Formula, Space group, Case, Theory, Remark, Result
Mg2GeSe4, Pnma, "Ge on Se's site, site 8d at 0.17 0.52 0.25, in the growth that favours it most", r2SCAN with HSE06 band edges, -, formation energy at the VBM for charge state -2 6.83 eV
Cu₂CdGeSe₂S₂, "C2, no. 5", "V_S, growth conditions most conducive to defect formation", r2SCAN with HSE06 band edges, further charges may be stable, formation energy at the VBM for charge state 0 1.34 eV
Mg₃Si₆P₈, "P4₃32, no. 212", "V_Si, growth conditions most conducive to defect formation", r2SCAN with HSE06 band edges, further charges may be stable, formation energy at the VBM for charge state -4 12.05 eV
As2SO6, P21212, "Se on As's site, in the growth that favours it most", r2SCAN+rVV10 with HSE06 band edges, -, formation energy at the VBM for charge state +1 -1.40 eV; formation energy at the VBM for charge state 0 1.14 eV; formation energy at the VBM for charge state -1 3.77 eV; formation energy at the VBM for charge state -2 7.91 eV; formation energy at the VBM for charge state -3 11.01 eV
Sc2O2S, P63/mmc, "O vacancy, in the growth that favours it most", r2SCAN with HSE06 band edges, further charges may be stable, formation energy at the VBM for charge state +2 -2.89 eV; formation energy at the VBM for charge state +1 -1.37 eV; formation energy at the VBM for charge state 0 0.71 eV
Ge2S3, Pnma, "N on S's site, site 4c at 0.27 0.25 0.71, in the growth that favours it most", r2SCAN+rVV10 with HSE06 band edges, further charges may be stable, formation energy at the VBM for charge state +1 2.47 eV; formation energy at the VBM for charge state -1 2.72 eV
ZnBe₂S₃, "Fdd2, no. 43", "S_Zn, growth conditions most conducive to defect formation", r2SCAN with HSE06 band edges, -, formation energy at the VBM for charge state +2 1.40 eV; formation energy at the VBM for charge state +1 1.70 eV; formation energy at the VBM for charge state 0 2.69 eV; formation energy at the VBM for charge state -1 5.01 eV; formation energy at the VBM for charge state -2 7.42 eV
KCuS, "Pnma, no. 62", "Zn_Cu, growth conditions most conducive to defect formation", r2SCAN+rVV10 with HSE06 band edges, -, formation energy at the VBM for charge state +1 0.30 eV; formation energy at the VBM for charge state 0 2.25 eV; formation energy at the VBM for charge state -1 4.71 eV
Ca2Al2O5, Fmmm, "Mg on Al's site, site 8g at 0.32 0 0, in the growth that favours it most", r2SCAN with HSE06 band edges, further charges may be stable, formation energy at the VBM for charge state 0 1.41 eV; formation energy at the VBM for charge state -1 2.21 eV
Be2Ge2As3P, C2, "Be vacancy, in the growth that favours it most", r2SCAN with HSE06 band edges, -, formation energy at the VBM for charge state +2 1.93 eV; formation energy at the VBM for charge state +1 2.16 eV; formation energy at the VBM for charge state -1 2.63 eV; formation energy at the VBM for charge state -2 3.09 eV
GeSeS, "P2₁/c, no. 14", "Hᵢ, growth conditions most conducive to defect formation", r2SCAN+rVV10 with HSE06 band edges, further charges may be stable, formation energy at the VBM for charge state +1 0.04 eV; formation energy at the VBM for charge state 0 1.83 eV; formation energy at the VBM for charge state -1 3.55 eV
delafossite silver gallium oxide, "R3̄m, no. 166", "Gaᵢ, in equilibrium with the host's decomposition products", r2SCAN with HSE06 band edges, further charges may be stable, formation energy at the VBM for charge state +3 3.00 eV; formation energy at the VBM for charge state +2 3.31 eV; formation energy at the VBM for charge state +1 4.18 eV; formation energy at the VBM for charge state 0 6.15 eV
brannerite-type cadmium metavanadate, -, "Oᵢ, growth conditions most conducive to defect formation", r2SCAN with HSE06 band edges, -, formation energy at the VBM for charge state +1 1.20 eV; formation energy at the VBM for charge state 0 2.49 eV; formation energy at the VBM for charge state -1 6.03 eV; formation energy at the VBM for charge state -2 7.95 eV
Ca₃Ga₂N₄, "C2/c, no. 15", "Si_Ga, growth conditions most conducive to defect formation", r2SCAN with HSE06 band edges, -, formation energy at the VBM for charge state +1 -1.09 eV; formation energy at the VBM for charge state -1 4.99 eV
tetragonal perovskite strontium hafnate, -, "V_Sr, growth conditions most conducive to defect formation", r2SCAN with HSE06 band edges, "The perfect crystal gains by a distortion that a defect or a carrier set off in another calculation, so it is probably unstable at 0 K, and these numbers are for the undistorted form", formation energy at the VBM for charge state +2 3.36 eV; formation energy at the VBM for charge state 0 4.34 eV; formation energy at the VBM for charge state -1 4.40 eV; formation energy at the VBM for charge state -2 5.44 eV
Sc₆TeO₁₂, "R3̄, no. 148", "Scᵢ, growth conditions most conducive to defect formation", r2SCAN with HSE06 band edges, further charges may be stable, formation energy at the VBM for charge state +3 -3.65 eV; formation energy at the VBM for charge state +1 3.13 eV
molybdenite (molybdenum disulfide), "P6₃/mmc, no. 194", "Zr_Mo, growth conditions most conducive to defect formation", r2SCAN+rVV10 with HSE06 band edges, -, formation energy at the VBM for charge state +1 2.51 eV; formation energy at the VBM for charge state 0 1.65 eV; formation energy at the VBM for charge state -1 2.00 eV; formation energy at the VBM for charge state -2 2.77 eV
AgInW₂O₈ (silver indium tungstate), "P2/c, no. 13", "V_In, growth conditions most conducive to defect formation", r2SCAN with HSE06 band edges, -, formation energy at the VBM for charge state +1 4.83 eV; formation energy at the VBM for charge state 0 4.89 eV; formation energy at the VBM for charge state -2 5.61 eV; formation energy at the VBM for charge state -3 6.96 eV
Zn₃BeTe₄, "I4̄2m, no. 121", "Zn_Te, growth conditions most conducive to defect formation", r2SCAN+rVV10 with HSE06 band edges, -, formation energy at the VBM for charge state +2 1.53 eV; formation energy at the VBM for charge state +1 2.14 eV; formation energy at the VBM for charge state 0 3.03 eV; formation energy at the VBM for charge state -1 4.49 eV; formation energy at the VBM for charge state -2 6.26 eV; formation energy at the VBM for charge state -3 9.27 eV
CdCN₂ (cadmium cyanamide), "R3̄m, no. 166", "O_N, in equilibrium with the host's decomposition products", r2SCAN with HSE06 band edges, -, formation energy at the VBM for charge state +1 -0.78 eV; formation energy at the VBM for charge state -1 4.18 eV
La₂GaN₃, "C2/c, no. 15", "Ga_La, Wyckoff site 8f, x = 0.24, y = 0.21, z = 0.85, chemical potentials fixed by the decomposition phases", r2SCAN with HSE06 band edges, -, formation energy at the VBM for charge state -4 12.38 eV
HgZn₂Se₃, "Cc, no. 9", "F_Se, 4a position (0.14, 0.09, 0.4), optimal growth conditions for forming this defect", r2SCAN+rVV10 with HSE06 band edges, -, formation energy at the VBM for charge state +1 0.23 eV; formation energy at the VBM for charge state 0 1.60 eV; formation energy at the VBM for charge state -1 2.25 eV
cubic yttrium oxide, -, "H_O, growth conditions most conducive to defect formation", r2SCAN with HSE06 band edges, -, formation energy at the VBM for charge state +1 -3.98 eV; formation energy at the VBM for charge state -1 5.81 eV; formation energy at the VBM for charge state -2 11.54 eV; formation energy at the VBM for charge state -3 17.61 eV
Rb2S2, P-62m, "Br on S's site, site 4h at 1/3 2/3 0.18, in the growth that favours it most", r2SCAN+rVV10 with HSE06 band edges, -, formation energy at the VBM for charge state +1 0.25 eV; formation energy at the VBM for charge state 0 0.86 eV; formation energy at the VBM for charge state -1 2.02 eV
ZrF₄ (zirconium tetrafluoride), "P2₁/c, no. 14", "Al_Zr, growth conditions most conducive to defect formation", r2SCAN with HSE06 band edges, further charges may be stable, formation energy at the VBM for charge state 0 2.97 eV; formation energy at the VBM for charge state -1 5.38 eV
BiMgVO₅, "P2₁/c, no. 14", "v_Bi, growth conditions most conducive to defect formation", r2SCAN with HSE06 band edges, further charges may be stable, formation energy at the VBM for charge state -3 10.05 eV
BaZnAsF, "P4/nmm, no. 129", "Al_Zn, growth conditions most conducive to defect formation", r2SCAN with HSE06 band edges, further charges may be stable, formation energy at the VBM for charge state +1 -0.78 eV; formation energy at the VBM for charge state 0 0.22 eV
ternary skutterudite Co₂Ge₃Te₃, -, "N_Te, 18f (0.05, 0.6, 0.6), growth conditions giving the lowest defect formation energy", r2SCAN with HSE06 band edges, further charges may be stable, formation energy at the VBM for charge state +3 3.79 eV; formation energy at the VBM for charge state +2 3.92 eV; formation energy at the VBM for charge state +1 4.11 eV; formation energy at the VBM for charge state 0 4.17 eV; formation energy at the VBM for charge state -1 4.81 eV
CdSbP, "C2, no. 5", "Se_P, growth conditions most conducive to defect formation", r2SCAN+rVV10 with HSE06 band edges, -, formation energy at the VBM for charge state +1 0.59 eV; formation energy at the VBM for charge state 0 1.29 eV; formation energy at the VBM for charge state -1 2.34 eV
MgB4, Pnma, "interstitial H, in the growth that favours it most", r2SCAN with HSE06 band edges, further charges may be stable, formation energy at the VBM for charge state +1 1.91 eV; formation energy at the VBM for charge state -1 2.58 eV
enargite Cu₃AsS₄, -, "Mg_Cu, 2a position (0, 0.16, 0), optimal growth conditions for forming this defect", r2SCAN with HSE06 band edges, further charges may be stable, formation energy at the VBM for charge state +1 0.42 eV
K6Na3GaSb4, P63/mmc, "Ga vacancy, in the growth that favours it most", r2SCAN+rVV10 with HSE06 band edges, further charges may be stable, formation energy at the VBM for charge state -3 5.41 eV